We ran r²SCAN on a small electron polaron in monoclinic AgAlSeS (Cc) (remark: no self-trapped carrier was found) and found that its polaron self-trapping energy is 0.00 eV.
We ran r²SCAN on a self-trapped electron in MgCd7O8 (P3m1) (remark: no self-trapped carrier was found) and found that its polaron self-trapping energy is 0.00 eV.
We ran r²SCAN on a small electron polaron in orthorhombic Mg2HgS3 (Fdd2) (remark: no self-trapped carrier was found) and found that its polaron self-trapping energy is 0.00 eV.
When a small electron polaron in tetragonal ordered MgSe0.2S0.8 (I4/mmm) is calculated with r²SCAN (remark: no self-trapped carrier was found), the polaron self-trapping energy is 0.00 eV.
We ran r²SCAN on a self-trapped hole (STH) in orthorhombic GaVO4 (gallium orthovanadate) (Cmcm) and found that its polaron self-trapping energy is 0.16 eV, its height of the level above the top of the valence band is 0.93 eV and its lattice distortion energy is 0.77 eV.
We ran r²SCAN on a self-trapped hole (STH) in trigonal Hf2N2S (P-3m1) (remark: no self-trapped carrier was found) and found that its polaron self-trapping energy is 0.00 eV.
When a self-trapped hole (STH) in rhombohedral ordered ZnTe0.25Se0.75 (R3m) is calculated with r²SCAN+rVV10 (remark: no self-trapped carrier was found), the polaron self-trapping energy is 0.00 eV.
We ran r²SCAN+rVV10 on a self-trapped electron in Na2AuSb (Cmcm) (remark: no self-trapped carrier was found) and found that its polaron self-trapping energy is 0.00 eV.